Computed values

crystal	symmetry	method	remark	E_form [eV atom⁻¹]
MgIn2S4	P3m1, trigonal	r2SCAN meta-GGA	-	-0.97
trigonal KLiSO4	-	r2SCAN meta-GGA	-	-2.05
NiMn4Fe3O8	R-3, rhombohedral	PBE+U	-	-1.69
BaB2C6	Fmm2	r2SCAN meta-GGA	-	-0.25
tetragonal TlInSe2	-	DFT-LDA	doubtful: it includes the strain energy of another functional's geometry	-0.44
ZrBrCl	C2/m, monoclinic	r2SCAN meta-GGA	-	-1.72
Ca5Ge3	I4/mcm, tetragonal	r2SCAN meta-GGA	-	-0.73
Rb4CuAuCl8	Cmmm, orthorhombic	r2SCAN+D3	-	-1.59
RhSn	Pm-3m, cubic	r2SCAN+rVV10	-	-0.34
Ba2ZnP2	Ibam, orthorhombic	rev-vdW-DF2	-	-0.98
full-Heusler TiPd2Sn	-	GGA-PBEsol	-	-0.64
Sc3MgH4	P4/mmm	GGA-PBE	-	-0.51
CdSnSeCl2	Cmcm, orthorhombic	r2SCAN+rVV10	-	-1.03
LiV2WO6	R3, rhombohedral	r2SCAN meta-GGA	-	-2.45
LiIrS2	R-3m, rhombohedral	r2SCAN+rVV10	-	-0.82
Bi3TeI	R3m, rhombohedral	rev-vdW-DF2	-	-0.19
CaPtAu2Si	P4/nmm, tetragonal	r2SCAN meta-GGA	-	-0.68
FeGaO3	Cm, monoclinic	r2SCAN meta-GGA	-	-1.85
LaN3	C2/m	GGA-PBE	-	-0.52
Li3Ca4IrN4	Cmmm	GGA-PBEsol	-	-0.71
HfZr3Al2C2	P3m1	PET-OMat-S (machine-learned potential)	-	-0.71
TaNbMoP3	P-6, hexagonal	GGA-PBEsol	-	-0.96
RbSrAs	P-6m2, hexagonal	r2SCAN+rVV10	-	-0.70
Li13Co6RuO20	P1, triclinic	r2SCAN+U	-	-1.71